Task: estimate the r2SCAN+rVV10 result for ordered HgSn0.5Si0.5As2 in I-4.
Answer: V/N 25.9 A^3/atom

Q: What does r²SCAN give for ordered HfSb0.25As0.25P0.5 in P-6m2?
A: The V/N is 19.6 A^3/atom.

Q: What does r2SCAN+rVV10 give for C8H14Cl4CuN4S2 in P-1?
A: The electric field gradient (EFG) Vzz at copper nuclei is -14.2 ×10²¹ V/m², the quadrupole asymmetry parameter for copper is 0.12, the abs(CQ) for Cu is 75.7 MHz and the maximum copper nuclear quadrupole resonance (NQR) frequency is 37.9 MHz.

Task: estimate the HSE06 result for C16H32N4O8S2 in P-1.
Answer: theoretical direct band gap 4.09 eV and theoretical band gap including spin-orbit coupling 4.09 eV